- PdSrO<sub>3</sub> in P6<sub>3</sub>mc: r²SCAN Pugh ratio (K/G) 3.59, compressional wave velocity 4.12 km/s, sound velocity v<sub>T</sub> (shear mode) 1.86 km/s, mean sound velocity v<sub>m</sub> 2.09 km/s, Debye temperature (Θ<sub>D</sub>) 259 K, κ<sub>ph</sub>,min 0.75 W/(m·K)
- ZrScBa<sub>2</sub>O<sub>6</sub> in Fm-3m: r²SCAN (remark: metallic, and in good metals electrons carry most of the heat) Pugh ratio (K/G) 1.80, compressional wave velocity 6.59 km/s, sound velocity v<sub>T</sub> (shear mode) 3.72 km/s, mean sound velocity v<sub>m</sub> 4.14 km/s, Debye temperature (Θ<sub>D</sub>) 502 K, κ<sub>ph</sub>,min 1.3 W/(m·K)
- cobalt(II) hexafluoroantimonate in P-1: r2SCAN+U+rVV10 Pugh ratio (K/G) 1.50, compressional wave velocity 3.43 km/s, sound velocity v<sub>T</sub> (shear mode) 2.04 km/s, mean sound velocity v<sub>m</sub> 2.26 km/s, Debye temperature (Θ<sub>D</sub>) 287 K, κ<sub>ph</sub>,min 0.76 W/(m·K)
- UNa<sub>4</sub>O<sub>5</sub> in I4/m: r²SCAN Pugh ratio (K/G) 1.44, compressional wave velocity 4.60 km/s, sound velocity v<sub>T</sub> (shear mode) 2.76 km/s, mean sound velocity v<sub>m</sub> 3.05 km/s, Debye temperature (Θ<sub>D</sub>) 387 K, κ<sub>ph</sub>,min 1.0 W/(m·K)
- InIr<sub>4</sub>Sc<sub>5</sub> in P4/mmm: r²SCAN (remark: metallic, and in good metals electrons carry most of the heat) Pugh ratio (K/G) 1.80, compressional wave velocity 4.69 km/s, sound velocity v<sub>T</sub> (shear mode) 2.65 km/s, mean sound velocity v<sub>m</sub> 2.95 km/s, Debye temperature (Θ<sub>D</sub>) 335 K, κ<sub>ph</sub>,min 0.81 W/(m·K)
- InSbS in C2/m: r2SCAN+rVV10 Pugh ratio (K/G) 1.74, compressional wave velocity 2.62 km/s, sound velocity v<sub>T</sub> (shear mode) 1.50 km/s, mean sound velocity v<sub>m</sub> 1.66 km/s, Debye temperature (Θ<sub>D</sub>) 160 K, κ<sub>ph</sub>,min 0.33 W/(m·K)
- GaCd<sub>2</sub>AgO<sub>4</sub> in I-42m: r²SCAN Pugh ratio (K/G) 6.06, compressional wave velocity 4.41 km/s, sound velocity v<sub>T</sub> (shear mode) 1.62 km/s, mean sound velocity v<sub>m</sub> 1.84 km/s, Debye temperature (Θ<sub>D</sub>) 223 K, κ<sub>ph</sub>,min 0.71 W/(m·K)
- GaZn<sub>2</sub>Ca<sub>5</sub> in I4/mcm: r²SCAN (remark: metallic, and in good metals electrons carry most of the heat) Pugh ratio (K/G) 1.84, compressional wave velocity 4.37 km/s, sound velocity v<sub>T</sub> (shear mode) 2.45 km/s, mean sound velocity v<sub>m</sub> 2.73 km/s, Debye temperature (Θ<sub>D</sub>) 264 K, κ<sub>ph</sub>,min 0.55 W/(m·K)
- FeCuF<sub>6</sub> in Fm-3m: r2SCAN+U Pugh ratio (K/G) 2.09, compressional wave velocity 7.28 km/s, sound velocity v<sub>T</sub> (shear mode) 3.93 km/s, mean sound velocity v<sub>m</sub> 4.39 km/s, Debye temperature (Θ<sub>D</sub>) 548 K, κ<sub>ph</sub>,min 1.5 W/(m·K)
- CrVP<sub>2</sub> in P-3m1: r²SCAN (remark: metallic, and in good metals electrons carry most of the heat) Pugh ratio (K/G) 1.15, compressional wave velocity 7.27 km/s, sound velocity v<sub>T</sub> (shear mode) 4.61 km/s, mean sound velocity v<sub>m</sub> 5.07 km/s, Debye temperature (Θ<sub>D</sub>) 624 K, κ<sub>ph</sub>,min 1.6 W/(m·K)
- Fe2CoPt4Cu in P4mm: r²SCAN (remark: metallic, and in good metals electrons carry most of the heat) Pugh ratio (K/G) 2.52, compressional wave velocity 4.67 km/s, sound velocity v<sub>T</sub> (shear mode) 2.38 km/s, mean sound velocity v<sub>m</sub> 2.67 km/s, Debye temperature (Θ<sub>D</sub>) 332 K, κ<sub>ph</sub>,min 0.92 W/(m·K)
- WAlLaO<sub>6</sub> in P312: r²SCAN Pugh ratio (K/G) 2.59, compressional wave velocity 6.00 km/s, sound velocity v<sub>T</sub> (shear mode) 3.03 km/s, mean sound velocity v<sub>m</sub> 3.40 km/s, Debye temperature (Θ<sub>D</sub>) 432 K, κ<sub>ph</sub>,min 1.2 W/(m·K)
- ZnAgMg<sub>2</sub> in Pmmm: r²SCAN (remark: metallic, and in good metals electrons carry most of the heat) Pugh ratio (K/G) 2.29, compressional wave velocity 4.41 km/s, sound velocity v<sub>T</sub> (shear mode) 2.32 km/s, mean sound velocity v<sub>m</sub> 2.59 km/s, Debye temperature (Θ<sub>D</sub>) 296 K, κ<sub>ph</sub>,min 0.74 W/(m·K)
- Ni<sub>2</sub>LaSi<sub>2</sub>N in I4/mmm: r²SCAN (remark: metallic, and in good metals electrons carry most of the heat) Pugh ratio (K/G) 2.32, compressional wave velocity 6.26 km/s, sound velocity v<sub>T</sub> (shear mode) 3.27 km/s, mean sound velocity v<sub>m</sub> 3.66 km/s, Debye temperature (Θ<sub>D</sub>) 448 K, κ<sub>ph</sub>,min 1.2 W/(m·K)
- IrMg<sub>3</sub> in P6<sub>3</sub>/mmc: r²SCAN (remark: metallic, and in good metals electrons carry most of the heat) Pugh ratio (K/G) 2.56, compressional wave velocity 4.60 km/s, sound velocity v<sub>T</sub> (shear mode) 2.33 km/s, mean sound velocity v<sub>m</sub> 2.61 km/s, Debye temperature (Θ<sub>D</sub>) 294 K, κ<sub>ph</sub>,min 0.74 W/(m·K)
- Bi<sub>4</sub>Sr<sub>10</sub>O<sub>3</sub> in I4/mmm: r2SCAN+rVV10 (remark: metallic, and in good metals electrons carry most of the heat) Pugh ratio (K/G) 1.82, compressional wave velocity 3.41 km/s, sound velocity v<sub>T</sub> (shear mode) 1.92 km/s, mean sound velocity v<sub>m</sub> 2.14 km/s, Debye temperature (Θ<sub>D</sub>) 207 K, κ<sub>ph</sub>,min 0.43 W/(m·K)
- HfMgN<sub>2</sub> in R-3m: r²SCAN Pugh ratio (K/G) 1.37, compressional wave velocity 6.75 km/s, sound velocity v<sub>T</sub> (shear mode) 4.11 km/s, mean sound velocity v<sub>m</sub> 4.53 km/s, Debye temperature (Θ<sub>D</sub>) 603 K, κ<sub>ph</sub>,min 1.7 W/(m·K)
- NiNa<sub>2</sub>O<sub>2</sub> in Cmc2<sub>1</sub>: r2SCAN+U Pugh ratio (K/G) 2.62, compressional wave velocity 5.64 km/s, sound velocity v<sub>T</sub> (shear mode) 2.84 km/s, mean sound velocity v<sub>m</sub> 3.18 km/s, Debye temperature (Θ<sub>D</sub>) 419 K, κ<sub>ph</sub>,min 1.2 W/(m·K)
- BeHgSe<sub>2</sub> in I-42d: r²SCAN Pugh ratio (K/G) 2.16, compressional wave velocity 3.88 km/s, sound velocity v<sub>T</sub> (shear mode) 2.08 km/s, mean sound velocity v<sub>m</sub> 2.32 km/s, Debye temperature (Θ<sub>D</sub>) 245 K, κ<sub>ph</sub>,min 0.56 W/(m·K)
- SnLaCa<sub>2</sub>O in P4/mmm: r²SCAN (remark: metallic, and in good metals electrons carry most of the heat) Pugh ratio (K/G) 1.62, compressional wave velocity 4.88 km/s, sound velocity v<sub>T</sub> (shear mode) 2.84 km/s, mean sound velocity v<sub>m</sub> 3.15 km/s, Debye temperature (Θ<sub>D</sub>) 326 K, κ<sub>ph</sub>,min 0.71 W/(m·K)
- Cs2Na2ThO4 in C2/m: r²SCAN Pugh ratio (K/G) 2.00, compressional wave velocity 3.57 km/s, sound velocity v<sub>T</sub> (shear mode) 1.96 km/s, mean sound velocity v<sub>m</sub> 2.18 km/s, Debye temperature (Θ<sub>D</sub>) 236 K, κ<sub>ph</sub>,min 0.55 W/(m·K)
- MgBa<sub>2</sub>B<sub>6</sub>O<sub>12</sub> in R-3: r²SCAN Pugh ratio (K/G) 1.95, compressional wave velocity 5.46 km/s, sound velocity v<sub>T</sub> (shear mode) 3.01 km/s, mean sound velocity v<sub>m</sub> 3.36 km/s, Debye temperature (Θ<sub>D</sub>) 444 K, κ<sub>ph</sub>,min 1.3 W/(m·K)
- Pd<sub>3</sub>Zr<sub>2</sub> in Cmcm: r²SCAN (remark: metallic, and in good metals electrons carry most of the heat) Pugh ratio (K/G) 3.53, compressional wave velocity 4.72 km/s, sound velocity v<sub>T</sub> (shear mode) 2.14 km/s, mean sound velocity v<sub>m</sub> 2.41 km/s, Debye temperature (Θ<sub>D</sub>) 275 K, κ<sub>ph</sub>,min 0.73 W/(m·K)
- BaSr3In4 in P4/mmm: r²SCAN (remark: metallic, and in good metals electrons carry most of the heat) Pugh ratio (K/G) 1.52, compressional wave velocity 3.27 km/s, sound velocity v<sub>T</sub> (shear mode) 1.94 km/s, mean sound velocity v<sub>m</sub> 2.15 km/s, Debye temperature (Θ<sub>D</sub>) 196 K, κ<sub>ph</sub>,min 0.37 W/(m·K)
- ZnTiHf in I4mm: r²SCAN (remark: metallic, and in good metals electrons carry most of the heat) Pugh ratio (K/G) 1.88, compressional wave velocity 4.73 km/s, sound velocity v<sub>T</sub> (shear mode) 2.64 km/s, mean sound velocity v<sub>m</sub> 2.94 km/s, Debye temperature (Θ<sub>D</sub>) 335 K, κ<sub>ph</sub>,min 0.82 W/(m·K)
- TaYCa<sub>2</sub>O<sub>6</sub> in Pc: r²SCAN Pugh ratio (K/G) 1.90, compressional wave velocity 6.24 km/s, sound velocity v<sub>T</sub> (shear mode) 3.47 km/s, mean sound velocity v<sub>m</sub> 3.87 km/s, Debye temperature (Θ<sub>D</sub>) 489 K, κ<sub>ph</sub>,min 1.3 W/(m·K)
- RhScBa<sub>3</sub>O<sub>6</sub> in R-3c: r²SCAN Pugh ratio (K/G) 2.05, compressional wave velocity 5.43 km/s, sound velocity v<sub>T</sub> (shear mode) 2.95 km/s, mean sound velocity v<sub>m</sub> 3.29 km/s, Debye temperature (Θ<sub>D</sub>) 394 K, κ<sub>ph</sub>,min 1.0 W/(m·K)
- CoTi2Se4 in C2/m: r²SCAN (remark: metallic, and in good metals electrons carry most of the heat) Pugh ratio (K/G) 1.49, compressional wave velocity 4.78 km/s, sound velocity v<sub>T</sub> (shear mode) 2.84 km/s, mean sound velocity v<sub>m</sub> 3.15 km/s, Debye temperature (Θ<sub>D</sub>) 351 K, κ<sub>ph</sub>,min 0.82 W/(m·K)
- Ir<sub>3</sub>LaBa<sub>4</sub>O<sub>12</sub> in C2/m: r²SCAN Pugh ratio (K/G) 3.26, compressional wave velocity 4.47 km/s, sound velocity v<sub>T</sub> (shear mode) 2.09 km/s, mean sound velocity v<sub>m</sub> 2.35 km/s, Debye temperature (Θ<sub>D</sub>) 282 K, κ<sub>ph</sub>,min 0.78 W/(m·K)
- Al<sub>3</sub>Pt<sub>2</sub>IrZr<sub>3</sub> in P-62m: r²SCAN (remark: metallic, and in good metals electrons carry most of the heat) Pugh ratio (K/G) 3.80, compressional wave velocity 4.79 km/s, sound velocity v<sub>T</sub> (shear mode) 2.11 km/s, mean sound velocity v<sub>m</sub> 2.39 km/s, Debye temperature (Θ<sub>D</sub>) 273 K, κ<sub>ph</sub>,min 0.74 W/(m·K)
- AgCa in Pnma: r²SCAN (remark: metallic, and in good metals electrons carry most of the heat) Pugh ratio (K/G) 2.37, compressional wave velocity 3.64 km/s, sound velocity v<sub>T</sub> (shear mode) 1.89 km/s, mean sound velocity v<sub>m</sub> 2.11 km/s, Debye temperature (Θ<sub>D</sub>) 210 K, κ<sub>ph</sub>,min 0.46 W/(m·K)
- C<sub>2</sub>H<sub>2</sub>N<sub>4</sub>O<sub>3</sub> in P2<sub>1</sub>/c: r2SCAN+rVV10 Pugh ratio (K/G) 2.23, compressional wave velocity 4.18 km/s, sound velocity v<sub>T</sub> (shear mode) 2.21 km/s, mean sound velocity v<sub>m</sub> 2.48 km/s, Debye temperature (Θ<sub>D</sub>) 344 K, κ<sub>ph</sub>,min 1.0 W/(m·K)